Simulation summary

- hexagonal Ti$_{3}$Ni$_{3}$GeSi$_{2}$ (space group P$\bar{6}$, no. 174): MACE-MPA-0 (machine-learned potential) unit cell volume (9 atoms) 121.0 Å³
- K3TaSeTe3 (space group R3m): DFT-PBEsol unit cell volume (hexagonal axes) 872.4 Å³, number of atoms in the cell 24, volume per atom 36.35 Å³
- monoclinic Zr$_{3}$TiCd$_{2}$Au$_{2}$ (space group P2$_{1}$/m, no. 11): DFT-r2SCAN unit cell volume 322.6 Å³, number of atoms in the cell 16
- tetragonal BeO (space group P4$_{2}$/mnm, no. 136): MS-B86bl unit cell volume 58.54 Å³, number of formula units Z 4
- orthorhombic Cs$_{3}$KAu$_{2}$O (space group Immm, no. 71): DFT-r2SCAN unit cell volume (14 atoms) 551.9 Å³, volume per atom 39.42 Å³
- rhombohedral CuAuV$_{2}$O$_{6}$ (space group R3, no. 146): BLYP unit cell volume (hexagonal axes) 379.3 Å³, number of formula units Z 3, volume per atom 12.64 Å³
- rhombohedral perovskite CsGeI$_{3}$: rVV10 unit cell volume (hexagonal axes, 15 atoms) 649.5 Å³
- tetragonal AgInTe$_{2}$ (space group P4/mmm, no. 123): r2SCAN+D4 unit cell volume (4 atoms) 107.4 Å³, volume per atom 26.85 Å³
- La7Sc (space group P-6m2): DFT-r2SCAN unit cell volume 287.2 Å³, number of formula units Z 1
- trigonal MgCdS$_{2}$ (space group P3m1, no. 156): PET-OMAD-S (machine-learned potential) unit cell volume 94.56 Å³, number of formula units Z 1, volume per atom 23.64 Å³
- monoclinic CoPtB$_{2}$ (space group C2/m, no. 12): SG4 unit cell volume (16 atoms) 145.9 Å³
- hexagonal La$_{2}$Ni$_{3}$Ga (space group P6$_{3}$/mmc, no. 194): DFT-r2SCAN unit cell volume 243.0 Å³, number of formula units Z 2
- trigonal W$_{2}$SeTe$_{3}$ (space group P3m1, no. 156): PBE+D3(BJ) unit cell volume 138.5 Å³, number of atoms in the cell 6
- trigonal NiFe$_{3}$F$_{8}$ (space group P$\bar{3}$m1, no. 164): r2SCAN+U unit cell volume (12 atoms) 141.2 Å³, volume per atom 11.77 Å³
- rhombohedral LuOCl (space group R$\bar{3}$m, no. 166): DFT-PBE unit cell volume (hexagonal axes, Z = 6) 371.0 Å³
- rhombohedral PbGeBi$_{2}$ (space group R3m, no. 160): DFT (LDA) unit cell volume (hexagonal axes, Z = 3) 343.3 Å³, volume per atom 28.61 Å³
- monoclinic K$_{2}$RbSc$_{3}$Se$_{6}$ (space group Cm, no. 8): PET-MAD-S 1.6+D3(BJ) (machine-learned potential) unit cell volume 630.1 Å³, number of atoms in the cell 24
- NiCu2Zn (space group P4/mmm): DFT-r2SCAN unit cell volume 46.00 Å³, number of atoms in the cell 4, volume per atom 11.50 Å³
- monoclinic MoGa$_{31}$Sb$_{8}$As$_{24}$ (space group Cm, no. 8): r2SCAN+rVV10 unit cell volume 3073 Å³, number of atoms in the cell 128, volume per atom 24.01 Å³
- tetragonal Fr$_{2}$NaGaClF$_{5}$ (space group I4mm, no. 107): DFT-r2SCAN unit cell volume (20 atoms) 400.2 Å³
- ZnIn2GeO6 (space group R3): SevenNet-l3i5+D3(BJ) (machine-learned potential) unit cell volume (hexagonal axes, Z = 3) 344.1 Å³
- rhombohedral HfZr$_{3}$S$_{8}$ (space group R$\bar{3}$m, no. 166): r2SCAN+D3(BJ) unit cell volume (hexagonal axes) 831.3 Å³, number of formula units Z 3
- tetragonal SnGePb$_{6}$ (space group P$\bar{4}$2m, no. 111): SCAN unit cell volume 302.0 Å³, number of formula units Z 1
- orthorhombic Cs$_{2}$ZnSn (space group Cmcm, no. 63): DFT-r2SCAN unit cell volume 706.1 Å³, number of atoms in the cell 16
- monoclinic GaCl$_{2}$I (space group C2/m, no. 12): r2SCAN+D3(BJ) unit cell volume (Z = 4) 550.1 Å³
- orthorhombic PdTe$_{2}$ (space group Pnnm, no. 58): DFT-PBEsol unit cell volume (6 atoms) 149.5 Å³
- monoclinic ReO$_{2}$: DFT-r2SCAN unit cell volume (Z = 4) 130.1 Å³
- LiYSb (space group P63/mmc): DFT-r2SCAN unit cell volume 135.0 Å³, number of atoms in the cell 6
- orthorhombic CdCo$_{2}$O$_{4}$ (space group Pmmn, no. 59): DFT-r2SCAN unit cell volume (Z = 4) 295.6 Å³
- AuPO4 (space group C2/c): DFT-PBEsol unit cell volume (Z = 4) 346.7 Å³, volume per atom 14.44 Å³
- rhombohedral Al$_{4}$C$_{3}$: r2SCANh unit cell volume (hexagonal axes, Z = 3) 239.4 Å³, volume per atom 11.40 Å³
- monoclinic V$_{4}$CuAgGa$_{2}$ (space group Pm, no. 6): HSE12s unit cell volume (8 atoms) 111.4 Å³, volume per atom 13.93 Å³